[DFT-PBE] WB (P-6m2): net magnetic moment = 0.00 μB/formula unit
[DFT-PBE] NiFe (P-6m2): total magnetic moment = 3.05 μB/formula unit
[DFT-r2SCAN] B7C4N7 (Cc): net moment per formula unit = 0.00 μB
[DFT-r2SCAN] Ba24Cr7TeO48 (Cm): total spin moment = 0.00 μB/formula unit
[r2SCAN+rVV10] BaCuH3 (Pm-3m): net magnetic moment = 0.00 μB per formula unit
[DFT-r2SCAN] Ta4GaSn2C2 (P-6m2): magnetic moment per formula unit = 0.00 μB
[DFT-PBE] Cu4Sn2SiGeO12 (R3) (remark: another spin order may be lower): net moment = 4.0 μB/formula unit
[DFT-r2SCAN] ZrHg2 (P4/mmm): net magnetisation per formula unit = 0.00 μB
[DFT-r2SCAN] FeB (Cmcm): magnetic moment per formula unit = 1.93 μB
[r2SCAN+U] V3P6O20 (C222_1): net magnetic moment = 5.00 μB/formula unit
[DFT-r2SCAN] MoVTe4 (P-6m2): magnetic moment per formula unit = 1.00 μB
[DFT-r2SCAN] Y2Ga11O4 (R-3m): magnetic moment = 0.00 μB per formula unit
[r2SCAN+rVV10] delafossite CuRhO2 (R-3m): magnetic moment = 0.00 μB per formula unit
[r2SCAN+rVV10] Ti3TaN (Pm-3m): magnetic moment = 0.00 μB per formula unit
[DFT-r2SCAN] epsilon-Cu3Sb: total magnetic moment = 0.00 μB per formula unit
[PBE+U] Ba2NiAs2O8 (C2/m) (remark: another spin order may be lower): net moment = 2.00 μB/formula unit